Calculated properties

Calculations on monolayer MoSSe stacked on monolayer PtSeS with r2SCAN+rVV10 yield a binding energy of 16.34 meV/Å², a spacing of 3.424 Å and an interface dipole of -0.145 eV.

Calculations on Ni5As [Cmmm] with r²SCAN yield a unscreened plasma energy of free electrons of 4.15 eV, a least unscreened plasma energy over polarisations of 3.77 eV, a lowest plasmon of 18.40 eV, a plasmonic quality −ε1/ε2 at 633 nm of 0.42, a sunlight absorbed by an opaque piece of 33 % and a daylight through a 10 nm film of 20 %.